Simulation summary

Q: What does r2SCAN+rVV10 give for the (100) surface of Ag2Te2S (C2/m) (ending in Te over Ag)?
A: The Δz of surface Te (positive away from the slab center) is 0.11 angstrom.

Task: estimate the r2SCAN+rVV10 result for lanthanum iodide (LaI3) (Cmcm) (temperature: 300 K).
Answer: cubic-to-harmonic force ratio in percent at classical thermal displacements 18, percentage share of four-phonon interactions in the scattering of heat-conducting phonons 7 and percentage contribution of tunneling to thermal conductivity 6

Task: estimate the r2SCAN+rVV10 with HSE06 band edges result for rhombohedral RbErO2(0001) on trigonal PtS2(0001) (remark: 4f levels left out).
Answer: barrier height for holes going from the film to the substrate -0.00602 eV and barrier height for electrons going from the substrate to the film 3.88 eV

Q: What does BLYP give for NbInSr2O6 (P21/c) (remark: of the electrons alone, at long wavelengths)?
A: The refractive index (RI) is 2.17 and the Δn is 0.0101.